Computed values

We ran r2SCAN+rVV10 on a-Hf₀.₃₉La₀.₂₆Al₀.₂₄Ta₀.₁₁O₁.₈₁ (remark: a learned potential made the glass) and found that its harmonic heat capacity (100 K) is 0.140 J/(g K), its harmonic heat capacity (150 K) is 0.206 J/(g K), its harmonic heat capacity (200 K) is 0.259 J/(g K), its harmonic heat capacity (250 K) is 0.298 J/(g K), its harmonic heat capacity (300 K) is 0.327 J/(g K) and its harmonic heat capacity (400 K) is 0.365 J/(g K).

When the Ag₂F (101̄0)/InGaP₂ (100) [zincblende (110)] interface is calculated with r2SCAN+rVV10 (remark: this method failed a lab check: work of separation), the work of separation is 1.59 J/m².

We ran r2SCAN+rVV10 on amorphous Hf61Ta39 oxide (remark: a learned potential made the glass; this method failed its lab check; its conductivities tend to be low) and found that its Allen-Feldman thermal conductivity (600 K) is 0.939 W/(m K).

We ran HSE06+D3 on CO₂ (space group Pa3̄) (under 2 GPa) and found that its lowest optical phonon at the zone centre (negative if imaginary) is 88.37 cm⁻¹.

When La₃Re₂O₁₀ (space group C2/m) is calculated with r2SCAN shifted to the HSE06 gap, the computed onset above band gap is 0.16 eV, the onset of direct absorption at 10 per μm is 1.42 eV and the efficiency of an ideal solar cell 0.5 μm thick by direct absorption is 23.6 %.

When Pd₂MnGa (space group Fm3̄m) (under 10 GPa) is calculated with WC, the density of states within about 0.2 eV of the Fermi level is 0.450 states/eV per atom, the mean Fermi velocity is 6.809 10⁵ m/s, the spin polarisation near the Fermi level is -19.12 % and the largest spin moment on one atom is 4.047 μB.

We ran HSE06 on a substitutional Zn impurity (Ga or In site) at the In₀.₅Ga₀.₅As/InP(001) interface (1.43×10¹⁴ cm⁻²) and found that its segregation energy (from the interior of InP) is -0.25 eV, its segregation energy (from the interior of In0.5Ga0.5As) is 0.04 eV and its partition energy (inside In0.5Ga0.5As less inside InP) is -0.30 eV.

When Y₂AgAu₄Ga₃ (space group P4̄m2) is calculated with r²SCAN, the density is 10.7 g/cm³.

We ran r2SCAN+U+rVV10 on ZrVCl₆ (space group P3̄1c) and found that its density is 2.99 g/cm³ and its energy above competing phases is -12 meV/atom.

We ran r²SCAN on Cu4Si3 (space group Amm2) and found that its net moment is 0.0 μB per atom.

We ran r2SCAN+rVV10 with HSE06 band edges on BaSiF₆ (101̄0) with a NaF (100) overlayer and found that its valence offset (film less substrate) is 1.09 eV and its conduction offset (film less substrate) is -0.394 eV.

We ran r²SCAN on ScAgSe₂ (space group P4̄2₁m) (remark: doubtful) and found that its mean electron mass is 1.01 electron masses.

When Ti6Si2B (space group P-62m) is calculated with r²SCAN, the vibrational free energy (50 K) is 53 meV/atom, the vibrational free energy (100 K) is 52 meV/atom, the vibrational free energy (200 K) is 44 meV/atom, the vibrational free energy (298 K) is 27 meV/atom, the vibrational free energy (600 K) is -65 meV/atom and the vibrational free energy (1000 K) is -244 meV/atom.

We ran LAK on Sr₂MgSe₃ (space group Immm) and found that its computed smallest direct gap is 3.088 eV.

We ran r2SCAN+rVV10 on a-Ta₀.₅Al₀.₂₆Si₀.₂₄O₂.₁₂ (remark: a learned potential made the glass) and found that its density is 5.411 g/cm³, its Young's modulus is 90.526 GPa, its mean coordination of the cations is 4.823, its mean bond length is 1.844 Å and its formation energy is -3.033 eV/atom.

We ran r2SCAN + SOC on TaMo₂Fe₉ (space group R3̄m) and found that its orbital moments (spins along c, Mo) is 0.004 μB.

When Sr2Pd4AgGe3 (space group P-4m2) is calculated with r²SCAN, the nearest neighbours (Pd–Ge) is 2.46 Å, the nearest neighbours (Pd–Ag) is 2.66 Å and the nearest neighbours (Sr–Pd) is 3.31 Å.

When PbS (100) with a tetragonal BaTiO₃ (110) overlayer, coincidence cell 2 is calculated with r2SCAN+rVV10 with HSE06 band edges, the valence offset (film less substrate) is -3.09 eV and the conduction offset (film less substrate) is -0.248 eV.

When Sc₂Pt₃Al₉ (space group C2/c) is calculated with r²SCAN, the mean Bader basin volume (Sc) is 12.3 Å³, the mean Bader basin volume (Pt) is 37.7 Å³ and the mean Bader basin volume (Al) is 9.8 Å³.

When the TiO (001)/InF₃ (011̄2) interface is calculated with r2SCAN+rVV10, the shortest distance across is 1.93 Å and the interface dipole is -1.18 eV.

We ran r²SCAN on LaPdAuIn (space group R3m) (remark: metallic, and in good metals electrons carry most of the heat) and found that its electronic thermal conductivity by Wiedemann Franz at 300 K is 21 W/(m K), its bulk over shear modulus is 3.09, its longitudinal sound speed is 3.37 km/s, its transverse sound speed is 1.60 km/s, its mean sound speed is 1.80 km/s, its Debye temperature is 188 K and its minimum lattice thermal conductivity is 0.45 W/(m K).

When CdZn₄O₅ (space group I4̄m2) is calculated with r²SCAN, the strongest infrared line is 355 cm-1, the strongest infrared line's intensity is 2004 km/mol, the total infrared intensity is 5292 km/mol and the highest polar longitudinal frequency is 545 cm-1.

We ran r²SCAN on Y₃AgZn₈ (space group R3m) and found that its nearest neighbours (Zn–Zn) is 2.65 Å, its nearest neighbours (Y–Zn) is 3.05 Å and its nearest neighbours (Ag–Zn) is 3.11 Å.

When MnFe15 (space group Pm-3m) is calculated with PBEsol+DMFT, the largest lasting moment of a d shell in the paramagnet is 3.063 μB and the largest instantaneous moment of a d shell is 3.366 μB.

We ran r²SCAN on CrMnCo₂ (space group P4/mmm) and found that its energy of formation is 0.0 eV per atom.

When PdPtZn (space group Cmmm) is calculated with r²SCAN, the unscreened plasma energy of free electrons is 6.73 eV, the plasmonic quality −ε1/ε2 at 633 nm is 0.44, the sunlight absorbed by an opaque piece is 33 %, the daylight through a 10 nm film is 28 %, the width of hyperbolic range is 0.00 eV and the mean interband ε2 from 800 to 2500 nm is 22.

When Zn₃Al (space group P6̄m2) is calculated with r²SCAN (remark: doubtful), the mean Fermi velocity is 9.713 10⁵ m/s.

When K6PbO5 (space group I4mm) is calculated with r²SCAN, the energy above hull is 38 meV/atom, the cohesive energy is 3.15 eV/atom, the density is 3.87 g/cm³ and the formation energy with spin-orbit coupling is -1.290 eV/atom.

When C on O's site in MgSO4 (space group Pnma) (site 8d at 0.12 0.07 0.34, in the growth that favours it most) is calculated with r2SCAN with HSE06 band edges, the formation energy with Fermi level at valence band top (charge +2) is -0.26 eV, the formation energy with Fermi level at valence band top (charge +1) is 2.25 eV, the formation energy with Fermi level at valence band top (charge 0) is 5.73 eV, the formation energy with Fermi level at valence band top (charge -1) is 9.95 eV and the formation energy with Fermi level at valence band top (charge -2) is 15.40 eV.

We ran r²SCAN on CuAmF₆ (space group Fm3̄m) and found that its site moments (Cu) is -0.89 μB, its site moments (Am) is 4.62 μB and its site moments (F) is -0.06 μB.

We ran r²SCAN on Cu2ZnGeTe4 (space group I-42m) (+2.25% shear strain between [001] and [100]) and found that its mean distance to the nearest neighbour is 2.574 Å, its shortest distance from Cu to its first shell of neighbours is 2.548 Å and its longest distance from Cu to its first shell of neighbours is 2.561 Å.

We ran r²SCAN on Zr₄MnFe₃ (space group P4/mmm) and found that its site moments (Mn) is 3.55 μB.